Computed values

Pt2In3 (C2/m)
functional: PBEsol
cell volume per atom: 20 Å^3/atom

NiRh4CuIn2 (P4/mmm)
functional: r2SCAN
average interband ε₂ between 800 and 2500 nm: 39

GeSi6C (R3m, #160), at 5 GPa
functional: PBEsol
softest optical mode frequency at q = 0 (negative if unstable): 76.25 1/cm

crystalline Ti3Rh electrode on HfO2, with 7 O/nm² at the interface
functional: r²SCAN with HSE06 band edges
remark: a learned potential made the glass; doubtful
ΦBp: 4.111 eV

In7N3P3As (Imm2, #44)
functional: PET-OMAD-S (machine-learned potential)
softest optical mode frequency at q = 0 (negative if unstable): 36.69 1/cm

Ba3PbMgUO9(001) (P4/nmm, #129)
functional: r2SCAN
surface energy γ: 0.9 J m-2

3R beta-CuSCN (R3m)
functional: r2SCAN
lattice vibrational free energy at 50 K: 78 meV/atom
lattice vibrational free energy at 100 K: 75 meV/atom
lattice vibrational free energy at 200 K: 61 meV/atom
lattice vibrational free energy at 298 K: 38 meV/atom
lattice vibrational free energy at 600 K: -68 meV/atom
lattice vibrational free energy at 1000 K: -262 meV/atom

Heusler LuAu2In
functional: r2SCAN
distance between the nearest gold and indium atoms: 2.97 angstrom
distance between the nearest lutetium and gold atoms: 2.97 angstrom

YCoAl2 (Cmcm, #63)
functional: r2SCAN
plasma energy: 3.62 eV
root-mean-square Fermi velocity: 3.46 ×10⁵ m/s
interconnect figure of merit ρλ: 13.7 ×10⁻¹⁶ Ω m²
minimum plasma energy ħω_p: 2.94 eV
largest principal value of ωp: 4.21 eV
ρ0λ along the best axis: 10.6 ×10⁻¹⁶ Ω m²

Y3Pt4In4 (Immm)
functional: r2SCAN
plasma energy: 3.78 eV
root-mean-square Fermi velocity: 4.67 ×10⁵ m/s
interconnect figure of merit ρλ: 18.1 ×10⁻¹⁶ Ω m²
minimum plasma energy ħω_p: 2.86 eV
largest principal value of ωp: 4.77 eV
ρ0λ along the best axis: 11.1 ×10⁻¹⁶ Ω m²

CuPt-ordered GaAs0.5P0.5, hole self-trapping
functional: r2SCAN
remark: no self-trapped carrier was found
polaron binding energy: 0.00 eV

Mg2Rh5GeB2 (P4/mbm, #127)
functional: r2SCAN
volume-normalized absorption cross section of a small nanosphere in water (400–700 nm): 15 μm²/μm³
volume-normalized absorption cross section of a small nanosphere in water (700–1350 nm): 6.2 μm²/μm³

Rb2Pt3PuO12 (R-3m)
functional: r2SCAN
cell volume per atom: 15 Å^3/atom

NaKInGaF6 (F-43m, #216)
functional: HSE06
softest optical mode frequency at q = 0 (negative if unstable): 33.08 1/cm

MnPd5Al (P4/mmm, #123)
functional: r2SCAN
remark: metallic, and in good metals electrons carry most of the heat
B/G: 3.14
longitudinal wave speed cL: 4.74 km s⁻¹
S-wave velocity VS: 2.24 km s⁻¹
vm: 2.52 km s⁻¹
characteristic Debye temperature Θ: 302 K
κ_min: 0.83 W m⁻¹ K⁻¹

TiFe2P2 (P-3m1, #164)
functional: r2SCAN
electric field gradient (EFG) Vzz at titanium nuclei: 0.39 ×10²¹ V/m²
electric field gradient asymmetry η at the titanium nucleus: 0.32
unsigned quadrupole coupling constant (QCC) of Ti: 2.33 MHz
highest Ti NQR frequency: 0.494 MHz
electric field gradient (EFG) Vzz at iron nuclei: -0.52 ×10²¹ V/m²
electric field gradient asymmetry η at the iron nucleus: 0.61

Sc10Sb3Te3 (P-62m), Lu substituting for Sc (next to 3 Sb, 2 Sc and 3 Te), 1 in 20
functional: r²SCAN+SOC
average DOS within approximately ±0.4 eV of the Fermi level: 0.750 states/eV per atom

CsIn2AcBr6 (R3)
functional: r²SCAN+rVV10
computed Eg^dir: 3.58 eV
computed Eg^SOC: 3.34 eV

LN-type ZnTiO3, chromium substitutional on titanium (Cr_Ti), 1/8 substitution
functional: vdW-DF2
total spin moment per cell: 2 Bohr magnetons
largest single-site spin moment (m_max): 1.805 Bohr magnetons

Ti2SnC (R3m, #160), using the Ti2GaC cell parameters
functional: PET-OMat-S (machine-learned potential)
softest optical mode frequency at q = 0 (negative if unstable): 121.2 1/cm

Pr5Ir4Sn10 (P4/mbm, #127)
functional: r2SCAN
distance between the nearest iridium and tin atoms: 2.63 angstrom
distance between the nearest praseodymium and tin atoms: 3.16 angstrom

Zr2RhAu (P4/mmm, #123)
functional: r2SCAN
net spin moment: 0.0 μB per atom

YCu4Ge2 (Cmmm, #65)
functional: r2SCAN
energy width ΔE of the hyperbolic window: 0.00 eV
average interband ε₂ between 800 and 2500 nm: 26

Hg3PaS2Cl6 (C2/m, #12)
functional: r²SCAN+rVV10
enthalpy of formation: -1.2 eV per atom